When Sn on the Ta site in beta-Li3TaO4 (C2/c, monoclinic) (1-in-4 replacement) is calculated with DFT (r2SCAN), the total spin moment per cell is 1 Bohr magnetons and the max. atomic spin moment m_s is 0.358 Bohr magnetons. We ran DFT (r2SCAN) on the dilute limit of Ru doping in A15 Mo3Al (Pm-3n, cubic) (remark: it replaces Mo; with a chemical potential of -0.2 eV for the replaced atom) and found that its dissolution energy from the elemental solute is -0.07 eV. We ran hybrid DFT (HSE06) on MnIn2TeO8 (Cmmm) and found that its maximum absolute local magnetic moment on Mn (atomic-sphere integration) is 2.65 Bohr magnetons. When La2PdAu3Sn2 (P3m1) is calculated with DFT (r2SCAN), the reflectivity for light of wavelength 450 nm is 43 %, the reflectivity for light of wavelength 550 nm is 45 %, the reflectivity for light of wavelength 633 nm is 46 % and the reflectivity for light of wavelength 650 nm is 47 %. When CoRhAs (P4/nmm, tetragonal) is calculated with DFT (r2SCAN), the modulus of rigidity is 72.6 GPa, the elastic modulus is 194 GPa, the Poisson's ratio ν is 0.34, the ρ_calc is 10 g cm⁻³, the bulk modulus B is 198 GPa and the A^U is 0.23. We ran r²SCAN+rVV10 on P63/mmc Cd(0001) on Fm-3m K2Te(110), fit 2 and found that its shortest distance across the interface is 2.94 Å and its interfacial dipole is 1.03 eV. When Pb2CdOsO6 (P2_1/c, monoclinic) is calculated with DFT (r2SCAN), the magnetic polarization J is 0.17 T and the spin polarisation at the Fermi level is 100 %. We ran HSE06 + spin-orbit coupling on InGaP (In content 50%)/AlAsP (P content 12.5%), coherently strained to (001)-oriented In0.6875Al0.3125P and found that its CBM of AlAs0.875P0.125 relative to In0.5Ga0.5P is -0.061 eV, its VBM of In0.5Ga0.5P relative to AlAs0.875P0.125 is 0.139 eV, its computed bandgap of In0.5Ga0.5P is 1.722 eV and its computed bandgap of AlAs0.875P0.125 is 1.799 eV. We ran DFT (r2SCAN) on the (101) surface of MoCuAl4 (P4/mmm) (13.5 Å film) (remark: doubtful: the cells may differ in a second way, such as a distortion that only some of them made, so their differences needn't come from the stated change) and found that its vertical distance between the film's topmost and bottommost nuclei is 11.04 Å and its min. internuclear distance is 2.349 Å. When NbCoCuGa (F-43m, cubic) is calculated with DFT (r2SCAN), the conduction-band effective mass is 0.62 m₀. When BaGeS2O8 (R-3m) is calculated with hybrid DFT (HSE06), the computed energy band gap is 5.22 eV. When CaV2O4 (C2221) is calculated with r²SCAN+U shifted to the HSE06 gap, the long-wavelength refractive index is 2.24, the high-frequency dielectric constant ε_∞ is 5.01, the index of refraction at 589 nm is 2.39, the birefringence Δn at long wavelengths is 0.285, the Δn at 589 nm is 0.473 and the V-number is 7.1. When D022 VPd3 (I4/mmm) (-2% biaxial strain in the (001) plane) is calculated with DFT (r2SCAN), the minimum optical phonon frequency ω_min at the Γ point (imaginary modes negative) is 142.4 cm⁻¹. When TcAl2 (I4/mmm, tetragonal) is calculated with DFT (r2SCAN), the atomic volume is 14.3 Å3/atom. We ran DFT (r2SCAN) on Mo3Mn3Si2 (R32, rhombohedral) and found that its mean Bader effective charge Q_B of Mo is 0.12 e, its mean Bader effective charge Q_B of Mn is 0.32 e and its mean Bader effective charge Q_B of Si is -0.66 e. We ran r²SCAN+rVV10 on GeP3 (R-3m) and found that its total magnetic moment per atom is 0.00 Bohr magnetons per atom.